{"formula": "rhombohedral NaInSe2", "sg": "R-3m", "xc": "vdW-DF2", "unit cell volume (hexagonal axes) [Å³]": 319.9, "number of formula units Z": 3, "volume per atom [Å³]": 26.66}
{"formula": "hexagonal Cs7PTe2", "sg": "P6_3/mmc", "xc": "DFT (PBE)", "unit cell volume [Å³]": 1117, "number of atoms in the cell": 20, "volume per atom [Å³]": 55.86}